| crystal | space group | functional | remark | result |
|---|---|---|---|---|
| Ba2Sn | Pnma | r2SCAN with spin–orbit coupling | The undoped crystal's own electrons and holes change the coefficient by 10 μV/K or more up to 10¹⁹ per cm³ at 600 K and up to 10²⁰ at 900 K, and the second set's often at heavier doping and lower temperature too. Those values, of which some even have their sign reversed, hang on the gap, and on giving electrons and holes the same relaxation time. r2SCAN usually makes a gap too narrow. HSE06 gives these bands a gap of 0.38 eV | undoped Seebeck coefficient with scattering by density of states (300 K) -205 μV/K; undoped Seebeck coefficient with scattering by density of states (600 K) -127 μV/K; undoped Seebeck coefficient with scattering by density of states (900 K) -112 μV/K |
| Na2CuAs | Cmcm, orthorhombic | r2SCAN with spin–orbit coupling | The undoped crystal's own electrons and holes change the coefficient by 10 μV/K or more up to 10¹⁹ per cm³ at 900 K, and the second set's often at heavier doping and lower temperature too. Those values hang on the gap, and on giving electrons and holes the same relaxation time. r2SCAN usually makes a gap too narrow. HSE06 gives these bands a gap of 1.27 eV | undoped Seebeck coefficient with scattering by density of states (600 K) -636 μV/K; undoped Seebeck coefficient with scattering by density of states (900 K) -447 μV/K |
| black P | Cmce, orthorhombic | r2SCAN with spin–orbit coupling | The undoped crystal's own electrons and holes change the coefficient by 10 μV/K or more up to 10¹⁹ per cm³ at 300 K, up to 10¹⁹ at 600 K and up to 10²⁰ at 900 K, and the second set's often at heavier doping and lower temperature too. Those values, of which some even have their sign reversed, hang on the gap, and on giving electrons and holes the same relaxation time. r2SCAN can close a real gap. HSE06 gives these bands a gap of 0.41 eV | undoped Seebeck coefficient with scattering by density of states (300 K) -19 μV/K; undoped Seebeck coefficient with scattering by density of states (600 K) 2 μV/K; undoped Seebeck coefficient with scattering by density of states (900 K) 19 μV/K |
| Ba4SbPO | I4mm, tetragonal | r2SCAN with spin–orbit coupling | The undoped crystal's own electrons and holes change the coefficient by 10 μV/K or more up to 10¹⁸ per cm³ at 900 K, and the second set's often at heavier doping and lower temperature too. Those values hang on the gap, and on giving electrons and holes the same relaxation time. r2SCAN usually makes a gap too narrow. HSE06 gives these bands a gap of 1.07 eV | undoped Seebeck coefficient with scattering by density of states (600 K) -328 μV/K; undoped Seebeck coefficient with scattering by density of states (900 K) -287 μV/K |
| Li4SrN2 | I41/amd, tetragonal | r2SCAN with spin–orbit coupling | The undoped crystal's own electrons and holes change the coefficient by 10 μV/K or more up to 10¹⁸ per cm³ at 900 K, and the second set's often at heavier doping and lower temperature too. Those values hang on the gap, and on giving electrons and holes the same relaxation time. r2SCAN usually makes a gap too narrow. HSE06 gives these bands a gap of 1.83 eV | undoped Seebeck coefficient with scattering by density of states (900 K) -694 μV/K |
| η-Ta2N3 | - | HSE06 with spin–orbit coupling | - | undoped Seebeck coefficient with scattering by density of states (300 K) 11 μV/K; undoped Seebeck coefficient with scattering by density of states (600 K) 19 μV/K; undoped Seebeck coefficient with scattering by density of states (900 K) 28 μV/K |
| orthorhombic Sb2Se3 | Pnma | r2SCAN with spin–orbit coupling | The undoped crystal's own electrons and holes change the coefficient by 10 μV/K or more up to 10¹⁸ per cm³ at 900 K, and the second set's often at heavier doping and lower temperature too. Those values hang on the gap, and on giving electrons and holes the same relaxation time. r2SCAN usually makes a gap too narrow. HSE06 gives these bands a gap of 1.31 eV | undoped Seebeck coefficient with scattering by density of states (600 K) -665 μV/K; undoped Seebeck coefficient with scattering by density of states (900 K) -459 μV/K |
| ZnInAlTeSe3 | P1, triclinic | r2SCAN with spin–orbit coupling | - | undoped Seebeck coefficient with scattering by density of states (900 K) -894 μV/K |
| Cs7Au5O2 | Immm, orthorhombic | r2SCAN with spin–orbit coupling | The undoped crystal's own electrons and holes change the coefficient by 10 μV/K or more up to 10¹⁹ per cm³ at 900 K, and the second set's often at heavier doping and lower temperature too. Those values, of which some even have their sign reversed, hang on the gap, and on giving electrons and holes the same relaxation time. r2SCAN usually makes a gap too narrow. HSE06 gives these bands a gap of 1.71 eV | undoped Seebeck coefficient with scattering by density of states (600 K) -803 μV/K; undoped Seebeck coefficient with scattering by density of states (900 K) -550 μV/K |
| In2GeTe | I-42d, tetragonal | r2SCAN with spin–orbit coupling | The undoped crystal's own electrons and holes change the coefficient by 10 μV/K or more up to 10¹⁸ per cm³ at 300 K, up to 10¹⁹ at 600 K and up to 10¹⁹ at 900 K, and the second set's often at heavier doping and lower temperature too. Those values, of which some even have their sign reversed, hang on the gap, and on giving electrons and holes the same relaxation time. r2SCAN usually makes a gap too narrow. HSE06 gives these bands a gap of 0.36 eV | undoped Seebeck coefficient with scattering by density of states (300 K) -153 μV/K; undoped Seebeck coefficient with scattering by density of states (600 K) -69 μV/K; undoped Seebeck coefficient with scattering by density of states (900 K) -49 μV/K |
| Cd3Se2S | Cc, monoclinic | HSE06 with spin–orbit coupling | - | undoped Seebeck coefficient with scattering by density of states (900 K) -887 μV/K |
| Fe2P-type Pt2Ge | P-62m | HSE06 with spin–orbit coupling | - | undoped Seebeck coefficient with scattering by density of states (300 K) -3 μV/K; undoped Seebeck coefficient with scattering by density of states (600 K) -6 μV/K; undoped Seebeck coefficient with scattering by density of states (900 K) -8 μV/K |
| CuAu-type In0.5Ga0.5As | - | HSE06 with spin–orbit coupling | - | undoped Seebeck coefficient with scattering by density of states (300 K) -1001 μV/K; undoped Seebeck coefficient with scattering by density of states (600 K) -495 μV/K; undoped Seebeck coefficient with scattering by density of states (900 K) -320 μV/K |
| BaIn | Cmcm, orthorhombic | HSE06 with spin–orbit coupling | - | undoped Seebeck coefficient with scattering by density of states (300 K) -10 μV/K; undoped Seebeck coefficient with scattering by density of states (600 K) 5 μV/K; undoped Seebeck coefficient with scattering by density of states (900 K) 14 μV/K |
| spinel MgSc2Se4 | Fd-3m | r2SCAN with spin–orbit coupling | - | undoped Seebeck coefficient with scattering by density of states (900 K) -414 μV/K |
| Ba3Ga2O6 | I4/mmm | r2SCAN with spin–orbit coupling | - | undoped Seebeck coefficient with scattering by density of states (900 K) -779 μV/K |
| AgAuCl4 | C2/c, monoclinic | r2SCAN with spin–orbit coupling | The undoped crystal's own electrons and holes change the coefficient by 10 μV/K or more up to 10¹⁸ per cm³ at 600 K and up to 10¹⁹ at 900 K, and the second set's often at heavier doping and lower temperature too. Those values, of which some even have their sign reversed, hang on the gap, and on giving electrons and holes the same relaxation time. r2SCAN usually makes a gap too narrow. HSE06 gives these bands a gap of 1.83 eV | undoped Seebeck coefficient with scattering by density of states (600 K) -486 μV/K; undoped Seebeck coefficient with scattering by density of states (900 K) -358 μV/K |
| CaSn2O4 | Imma, orthorhombic | r2SCAN with spin–orbit coupling | - | undoped Seebeck coefficient with scattering by density of states (900 K) -602 μV/K |
| In7AlAs8 | F-43m | HSE06 with spin–orbit coupling | - | undoped Seebeck coefficient with scattering by density of states (600 K) -489 μV/K; undoped Seebeck coefficient with scattering by density of states (900 K) -312 μV/K |
| ordered CuIn0.5Al0.5Te2 | I-4, tetragonal | r2SCAN with spin–orbit coupling | The undoped crystal's own electrons and holes change the coefficient by 10 μV/K or more up to 10¹⁸ per cm³ at 900 K, and the second set's often at heavier doping and lower temperature too. Those values hang on the gap, and on giving electrons and holes the same relaxation time. r2SCAN usually makes a gap too narrow. HSE06 gives these bands a gap of 1.34 eV | undoped Seebeck coefficient with scattering by density of states (600 K) -522 μV/K; undoped Seebeck coefficient with scattering by density of states (900 K) -301 μV/K |